At the GW (G0W0 from HSE06) level, NaS (space group R3m, rhombohedral) (keeping the NaSe lattice) shows a calculated energy gap of 3.52 eV.

According to r2SCAN with HSE06 band edges, S vacancy in BaLa2ZnS5 (space group I4/mcm) (site 4c at 0 0 0) (remark: further charges may be stable) has a number of unpaired spins in charge state +2 of 0.00 and a number of unpaired spins in charge state +1 of 1.

At the HSE12s level, C<sub>8</sub>H<sub>18</sub>N<sub>2</sub>Se<sub>4</sub> (space group C2/m, monoclinic) (keeping the C<sub>8</sub>H<sub>18</sub>N<sub>2</sub>S<sub>4</sub> lattice) shows a calculated direct band gap of 2.443 eV.

According to r2SCAN meta-GGA, the 193Ir Mössbauer spectrum of Sc<sub>4</sub>Ir<sub>2</sub>Ag (space group R-3m, rhombohedral) has an Ir Mössbauer shift δ (w.r.t. Ir metal) of 2.38 mm/s.

According to r2SCAN meta-GGA, Ca<sub>3</sub>LaPt<sub>2</sub> (space group Pmc2<sub>1</sub>, orthorhombic) has an ε<sub>2</sub> at 3 eV excluding the intraband (Drude) term of 5.0 and an ε<sub>2</sub> at 5 eV excluding the intraband (Drude) term of 7.4.

At the r2SCAN meta-GGA level, Rb<sub>4</sub>KF<sub>6</sub> (space group R-3c, rhombohedral) shows a plasma energy ħω_p of 0.43 eV, a v<sub>F</sub>,rms of 0.33 ×10⁵ m/s, a ρ·λ of 96.1 ×10⁻¹⁶ Ω m², a minimum plasma frequency of 0.36 eV, a highest plasma frequency ω<sub>p</sub> in any direction of 0.54 eV and a product of resistivity and electron mean free path along the most favourable axis of 62.4 ×10⁻¹⁶ Ω m².

At the r2SCAN meta-GGA level, Na<sub>3</sub>CoO<sub>3</sub> (space group P-1, triclinic) (remark: without scattering by spins) shows a lattice contribution to the thermal conductivity along a at 300 K (Boltzmann transport, r2SCAN functional) of 2.68 W/m-K, a lattice thermal conductivity along the b axis at 300 K (BTE, r2SCAN) of 3.07 W/m-K, a κ<sub>L</sub> along c at 300 K (r2SCAN-BTE) of 2.87 W/m-K, an average lattice thermal conductivity κ<sub>L</sub> at 300 K without isotope scattering (Boltzmann transport equation, r2SCAN) of 2.87 W/m-K and a largest eigenvalue of κ<sub>lat</sub> (r2SCAN, phonon BTE, T = 300 K) of 3.11 W/m-K.

At the r2SCAN+D3(BJ) level, a V<sub>S</sub>[0] center (site 7 of 8) in NbWS<sub>4</sub> (space group R3m, rhombohedral) (calculated in a cell of 36 atoms) shows a DOS near E<sub>F</sub> (about ±0.4 eV) of 0.380 states/eV per atom.

At the HSE06 hybrid DFT level, CaLa<sub>2</sub>Te<sub>3</sub> (space group P-3m1, trigonal) shows a calculated band gap in the presence of spin-orbit coupling of 0.00 eV.

According to r2SCAN+U, Mg2Ni3O8 (space group C2/m) (at 600 K) has a median mean free path of heat-carrying phonons of 25 nm, a median v<sub>g</sub> (heat carriers) of 4.5 km/s and a median lifetime of heat-carrying phonons of 5.0 ps.

At the HSE06 hybrid DFT level, a S<sub>O</sub> center in Au(SeO<sub>3</sub>)Cl (space group P-1, triclinic) (on the 2i (0.09, 0.0, 0.68) site) shows a (2+/+) thermodynamic transition level above the valence band edge of 0.03 eV, a (2+/+) thermodynamic transition level below the conduction band edge of 2.72 eV, a (+/0) thermodynamic transition level above the valence band edge of 0.42 eV and a (+/0) thermodynamic transition level below the conduction band edge of 2.34 eV.

At the HSE06 hybrid DFT level, TlAg<sub>2</sub>CoF<sub>8</sub> (space group P2/m, monoclinic) shows a calculated energy gap of 2.27 eV.

At the r2SCAN+U+rVV10 shifted to the HSE06 gap level, HgMoCl<sub>5</sub> (space group P-1, triclinic) shows a refractive index at 589 nm at 39° to the c axis of 1.93, a refractive index at 589 nm for light polarized at 36° to b of 1.96 and a n(589 nm) at 24° from the a axis of 2.22.

At the r2SCAN meta-GGA level, FeTc<sub>2</sub>O<sub>8</sub> (space group C2/m, monoclinic) shows an average spin moment per Fe atom including induced moments of 3.98 μB.

According to r2SCAN+U+rVV10, CsPb2MnBr8 (space group P-1) has a DOS at E<sub>F</sub> of 0.17 per eV per atom.

According to DFT (PBEsol), PbVS<sub>3</sub> (space group Cmc2<sub>1</sub>, orthorhombic) (ferromagnetic (100) planes stacked antiferromagnetically) has a mean atomic volume of 22.4 A^3/atom.

At the HSE06 hybrid DFT level, NaRbTeSe (space group P3m1) shows a ΔE<sub>f</sub> of -0.83 eV/atom.

At the r2SCAN+rVV10 level, CaPb2S3 (space group Immm) shows a m*<sub>DOS</sub> (electrons) of 0.59 m_e, a conduction band effective density of states N<sub>c</sub> at 300 K of 1.1e+19 per cm³, a ΔE to next CB of 0.77 eV, a hole mass of 0.31 m_e, a m*<sub>DOS</sub>,h of 0.49 m_e and an effective valence band density of states (300 K) of 8.7e+18 per cm³.

At the r2SCAN meta-GGA level, Sc2Au2Ga (space group P4/mbm) shows a L* value of 78, a CIE a* of 2, a CIELAB b* (+ yellow, − blue) of -2 and a CIELAB chroma C* of 3.

According to HISS+SOC, the (11-20) surface of Rb-K-Bi compound RbK2Bi (space group P-6m2) (film 6.2 angstroms in thickness) has a calculated energy gap of 0.21 eV.

According to DFT (PBEsol), SnGeSe<sub>2</sub> (space group R-3m, rhombohedral) (uniaxially strained by +1% along [11-20]) has an E(ε) − E(0) of 0.504 meV atom⁻¹ and a uniaxial tensile stress (negative in compression) of 0.725 GPa.

According to r2SCAN shifted to the HSE06 gap, Ge<sub>2</sub>B<sub>2</sub>O<sub>5</sub> (space group P1, triclinic) has a refractive index at 589 nm for light polarized at 32° to b of 1.93, a refractive index at 589 nm at 39° to the c axis of 1.95 and a n(589 nm) at 52° from the a axis of 1.96.

At the the RPA on formation and cohesion (on r2SCAN's orbitals) level, NaLaTa<sub>2</sub>O<sub>7</sub> (space group I-4m2, tetragonal) shows a ΔE<sub>f</sub>^RPA of -3.13 eV/atom.

At the r2SCAN+rVV10 level, ThZrTiO6 (space group Cm) (+0.8% uniaxial strain along [100]) shows an E(ε) − E(0) of 0.441 meV atom⁻¹ and a uniaxial tensile stress (negative in compression) of 1.277 GPa.